| crystal | symmetry | theory | remark | result |
|---|---|---|---|---|
| monoclinic ZnMg<sub>2</sub>Te<sub>3</sub> | Cc | r2SCAN and r2SCAN+rVV10 | signs depend on the cell's orientation | linear EO (Pockels) coefficient r<sub>51</sub> -1.25 pm/V; linear EO (Pockels) coefficient r<sub>13</sub> -1.22 pm/V; linear EO (Pockels) coefficient r<sub>31</sub> 0.03 pm/V; linear EO (Pockels) coefficient r<sub>53</sub> 0.01 pm/V |
| Bi(SeO3)Cl | P212121 | DFT (r2SCAN) | signs depend on the cell's orientation | linear EO (Pockels) coefficient r<sub>52</sub> 4.00 pm/V; linear EO (Pockels) coefficient r<sub>63</sub> 3.02 pm/V; linear EO (Pockels) coefficient r<sub>41</sub> 2.17 pm/V |
| orthorhombic SiSe | Cmc2<sub>1</sub> | r2SCAN and r2SCAN+rVV10 | signs depend on the cell's orientation | linear EO (Pockels) coefficient r<sub>33</sub> 96.4 pm/V; linear EO (Pockels) coefficient r<sub>23</sub> 5.42 pm/V; linear EO (Pockels) coefficient r<sub>51</sub> 2.13 pm/V; linear EO (Pockels) coefficient r<sub>13</sub> 2.04 pm/V; linear EO (Pockels) coefficient r<sub>42</sub> 1.06 pm/V |
| defect chalcopyrite ZnGa2Te4 | I-4 | r2SCAN and r2SCAN+rVV10 | signs depend on the cell's orientation | linear EO (Pockels) coefficient r<sub>41</sub> -4.89 pm/V; linear EO (Pockels) coefficient r<sub>63</sub> -4.87 pm/V; linear EO (Pockels) coefficient r<sub>51</sub> 0.84 pm/V; linear EO (Pockels) coefficient r<sub>13</sub> 0.70 pm/V |
| hexagonal Li<sub>2</sub>O<sub>2</sub> | P-6m2 | DFT (r2SCAN) | signs depend on the cell's orientation | linear EO (Pockels) coefficient r<sub>22</sub> 1.81 pm/V |
| InPS2Se2 | C2, monoclinic | r2SCAN and r2SCAN+rVV10 | signs depend on the cell's orientation | linear EO (Pockels) coefficient r<sub>61</sub> -6.00 pm/V; linear EO (Pockels) coefficient r<sub>12</sub> -4.60 pm/V; linear EO (Pockels) coefficient r<sub>32</sub> 4.49 pm/V; linear EO (Pockels) coefficient r<sub>41</sub> 4.44 pm/V; linear EO (Pockels) coefficient r<sub>52</sub> 4.40 pm/V; linear EO (Pockels) coefficient r<sub>63</sub> 4.22 pm/V |
| orthorhombic Si<sub>2</sub>CN<sub>4</sub> | Aea2 | DFT (r2SCAN) | signs depend on the cell's orientation | linear EO (Pockels) coefficient r<sub>33</sub> 0.50 pm/V; linear EO (Pockels) coefficient r<sub>42</sub> 0.41 pm/V; linear EO (Pockels) coefficient r<sub>23</sub> -0.25 pm/V; linear EO (Pockels) coefficient r<sub>51</sub> -0.21 pm/V; linear EO (Pockels) coefficient r<sub>13</sub> -0.08 pm/V |
| monoclinic SnAg<sub>2</sub>BaSe<sub>2</sub>S<sub>2</sub> | C2 | r2SCAN and r2SCAN+rVV10 | signs depend on the cell's orientation | linear EO (Pockels) coefficient r<sub>43</sub> -4.23 pm/V; linear EO (Pockels) coefficient r<sub>32</sub> -4.16 pm/V; linear EO (Pockels) coefficient r<sub>12</sub> 3.50 pm/V; linear EO (Pockels) coefficient r<sub>61</sub> 3.32 pm/V; linear EO (Pockels) coefficient r<sub>63</sub> -1.03 pm/V; linear EO (Pockels) coefficient r<sub>41</sub> 0.93 pm/V |
| tetragonal In<sub>2</sub>CdSe<sub>4</sub> | I-42m | r2SCAN and r2SCAN+rVV10 | signs depend on the cell's orientation | linear EO (Pockels) coefficient r<sub>41</sub> 4.06 pm/V; linear EO (Pockels) coefficient r<sub>63</sub> 4.05 pm/V |
| monoclinic CH<sub>3</sub>NH<sub>3</sub>AsO<sub>2</sub>·H<sub>2</sub>O | P2<sub>1</sub> | r2SCAN and r2SCAN+rVV10 | signs depend on the cell's orientation | linear EO (Pockels) coefficient r<sub>61</sub> -0.12 pm/V; linear EO (Pockels) coefficient r<sub>41</sub> -0.09 pm/V |
| CaSb2S4 | C2 | r2SCAN and r2SCAN+rVV10 | signs depend on the cell's orientation | linear EO (Pockels) coefficient r<sub>43</sub> 0.36 pm/V; linear EO (Pockels) coefficient r<sub>52</sub> 0.34 pm/V |
| Na2ZnSiO4 | Pc | DFT (r2SCAN) | signs depend on the cell's orientation | linear EO (Pockels) coefficient r<sub>11</sub> -0.73 pm/V; linear EO (Pockels) coefficient r<sub>31</sub> 0.55 pm/V; linear EO (Pockels) coefficient r<sub>13</sub> 0.54 pm/V; linear EO (Pockels) coefficient r<sub>42</sub> -0.51 pm/V; linear EO (Pockels) coefficient r<sub>51</sub> 0.49 pm/V; linear EO (Pockels) coefficient r<sub>23</sub> -0.46 pm/V |
| NaSnN | P63mc | r2SCAN and r2SCAN+rVV10 | signs depend on the cell's orientation | linear EO (Pockels) coefficient r<sub>51</sub> 0.78 pm/V; linear EO (Pockels) coefficient r<sub>33</sub> -0.12 pm/V; linear EO (Pockels) coefficient r<sub>13</sub> 0.00 pm/V |
| tetragonal InAsS<sub>4</sub> | I-4 | r2SCAN and r2SCAN+rVV10 | signs depend on the cell's orientation | linear EO (Pockels) coefficient r<sub>41</sub> 6.66 pm/V; linear EO (Pockels) coefficient r<sub>63</sub> 5.40 pm/V; linear EO (Pockels) coefficient r<sub>51</sub> 4.16 pm/V; linear EO (Pockels) coefficient r<sub>13</sub> 3.50 pm/V |